Task: estimate the r2SCAN result for tetragonal HfZr2Ni4Sb4 (I-42m) (T = 300 K).
Answer: a-axis lattice thermal conductivity of a single 100 nm grain 4.5 W m-1 K-1, grain-interior phonon thermal conductivity parallel to b at 100 nm grain size 4.5 W m-1 K-1 and lattice thermal conductivity κL of an individual 100 nm crystallite along the c axis 4.6 W m-1 K-1

Task: estimate the r2SCAN with HSE06 band edges result for Al_Mg in orthorhombic MgHf2O5 (Cmcm) (remark: further charges may be stable).
Answer: zero-phonon line (ZPL) for hole capture at q = 0 5.40 eV, Franck–Condon relaxation energy on hole trapping by the 0 charge state 1.37 eV, mean phonon energy of the q → q + 1 hole-capture transition with q = 0 56 meV, lower bound on the HR factor for hole capture at charge 0 24.3, classical barrier ΔEb for non-radiative hole capture in the 0 charge state 2.98 eV and luminescence peak if a centre of charge 0 captures a hole radiatively 4.03 eV

Q: What does r2SCAN give for the (1 1 0) surface of monoclinic ReOsGaAl2Si (C2) (remark: may be polar)?
A: The E_surf is 2.20 J m-2.

Task: estimate the r2SCAN result for orthorhombic MoZn5 (Cmmm).
Answer: softest optical mode frequency at q = 0 (negative if unstable) 114.7 cm-1

Task: estimate the r2SCAN result for monoclinic MnGaPa2O8 (C2/m).
Answer: magnitude of ms(Mn) with SOC 3.22 μ_B

Q: What does r2SCAN+rVV10 give for triclinic C13H16Ru (P-1)?
A: The ΔE_hull is 162 meV/atom, the cohesion energy is 4.82 eV/atom and the ρ is 1.84 g/cm3.

Q: What does r2SCAN give for Nb2WFe5B2 (P4/mbm)?
A: The principal component of the electric field gradient at the niobium site is 3.05 ×10²¹ V/m², the η of the EFG at Nb is 0.41, the absolute value of eQV_zz/h at the niobium nucleus is 23.6 MHz, the highest Nb NQR frequency is 3.87 MHz, the principal component of the electric field gradient at the tungsten site is -13.4 ×10²¹ V/m² and the η of the EFG at W is 0.20.

Task: estimate the r2SCAN+U result for Rb2TlMo3F12 (C2/m).
Answer: rubidium 4p occupation number per atom 6.0, centre of gravity of the occupied Rb 4p states with respect to the top of the valence band -9.71 eV, thallium 6s occupation number per atom 1.9, centre of gravity of the occupied Tl 6s states with respect to the top of the valence band -3.08 eV, thallium 6p occupation number per atom 0.4 and centre of gravity of the occupied Tl 6p states with respect to the top of the valence band -4.38 eV

Task: estimate the r2SCAN+rVV10 result for terlinguaite (Hg2OCl).
Answer: me* (8° from [001]) 0.43 m0, effective mass of conduction electrons along a direction inclined 8° to the reciprocal lattice vector a* 0.63 m0 and b-axis electron effective mass 3.6 m0

Task: estimate the r2SCAN+U result for Mn2VO5 (C2/c).
Answer: ΔE vs. competing phases 35 meV/atom

Q: What does r2SCAN give for PtSi(110)/Si(111) interface with In substituted for Si (1.3 x 10^14 cm^-2) (remark: an idealized interface; this method failed its lab check)?
A: The Schottky barrier height for electrons is 0.45 eV and the ΦBp is 0.32 eV.

Task: estimate the r2SCAN+rVV10 shifted to the HSE06 gap result for monoclinic Cs6AuH3F2 (C2/m).
Answer: long-wavelength refractive index 1.80, electronic dielectric constant 3.24, optical constant n at 589 nm 1.89, double refraction at long wavelengths 0.008, birefringence (λ = 589 nm) 0.029 and reciprocal dispersive power 9.6

Q: What does r2SCAN with HSE06 band edges give for Li_Al in rhombohedral K2LiAlH6 (R-3m) (3a position, fractional coordinates 0, 0, 0, equilibrated with the crystal's decomposition phases) (remark: further charges may be stable)?
A: The defect formation enthalpy with the Fermi energy at midgap is 2.32 eV.

Q: What does HSE06 give for H_i-Se_P in zinc blende InP (F-43m)?
A: The metastable transition level ε(+/2+) measured from the VBM is 1.20 eV, the metastable transition level ε(+/2+) measured down from the CBM is 0.15 eV, the metastable transition level ε(0/+) measured from the VBM is 0.45 eV and the metastable transition level ε(0/+) measured down from the CBM is 0.90 eV.

Task: estimate the r2SCAN result for orthorhombic HfIrAl2 (Cmcm).
Answer: ħω_p (intraband, unscreened) 4.25 eV, unscreened plasma energy (minimum over polarisation directions) 2.94 eV, energy of the lowest-lying plasmon 19.00 eV, −ε′/ε″ (633 nm) 0.08, solar absorptance of an opaque sample 43 % and visible transmittance T_vis at a film thickness of 10 nm 25 %

Q: What does r2SCAN give for hexagonal BaPt3Ag2 (P6/mmm)?
A: The shear modulus μ is 51.8 GPa, the Young modulus is 136 GPa, the Poisson's ratio is 0.32, the ρ is 12.9 g/cm3, the bulk modulus of elasticity is 123 GPa and the universal anisotropy is 0.14.